First-principles data

Y2CoPt3Al4 (space group P-4m2) by r2SCAN -> nearest neighbours (Co–Al) 2.43 Å, nearest neighbours (Pt–Al) 2.43 Å, nearest neighbours (Y–Co) 3.19 Å
Sr4Pd4O11 (space group Pm) by r2SCAN -> hole mass (along b) 2.3 m_e, hole mass (at 4° from [10−1]) 2.8 m_e, hole mass (at 5° from [101]) 5.1 m_e
CaMo0.25Mn0.75O3 (space group Pnma), random-alloy phase by r2SCAN+U -> formation energy -2.59 eV/atom
ReTe2Cl4 (space group I-4) by r2SCAN+rVV10 -> energy above hull 5 meV/atom, cohesive energy 3.28 eV/atom, density 4.88 g/cm³, formation energy with spin-orbit coupling -0.655 eV/atom